{"formula": "P213 PtAl(100) on Fm-3m GeTe(100)", "xc": "r2SCAN+rVV10", "smallest cross-interface atomic separation [Å]": 2.54, "dipole-induced potential shift at the interface [eV]": 0.17}
{"formula": "SnS(100) (Pnma) with a TiSi2(021) (Cmcm) overlayer", "xc": "r2SCAN+rVV10", "smallest cross-interface atomic separation [Å]": 2.56, "dipole-induced potential shift at the interface [eV]": 0.65}
{"formula": "SnO2(100) (P42/mnm) with a SiO2(10-10) (P3221) overlayer", "xc": "r2SCAN+rVV10", "smallest cross-interface atomic separation [Å]": 1.66}
{"formula": "SnO2(110) (P42/mnm) with a Ni2Ge(101) (Pnma) overlayer", "xc": "r2SCAN+rVV10", "smallest cross-interface atomic separation [Å]": 1.82, "dipole-induced potential shift at the interface [eV]": -1.30}
{"formula": "WS2(0001) (P63/mmc) with a Ti2AlN(0001) (P63/mmc) overlayer", "xc": "r2SCAN+rVV10", "smallest cross-interface atomic separation [Å]": 2.39, "dipole-induced potential shift at the interface [eV]": 0.239}
{"formula": "Bi2TeO5(100) (Aem2) with a CoB(210) (Pnma) overlayer", "xc": "r2SCAN+rVV10", "smallest cross-interface atomic separation [Å]": 1.45, "dipole-induced potential shift at the interface [eV]": 1.62}
{"formula": "HfZrO4(001) (P21) [ferroelectric hafnia (100)] with a Zr(10-10) (P63/mmc) overlayer", "xc": "r2SCAN+rVV10", "smallest cross-interface atomic separation [Å]": 2.06, "dipole-induced potential shift at the interface [eV]": -0.345}
{"formula": "Si(111) (Fd-3m) with a BaMg2P2(0001) (P-3m1) overlayer, fit 2", "xc": "r2SCAN+rVV10", "smallest cross-interface atomic separation [Å]": 2.38}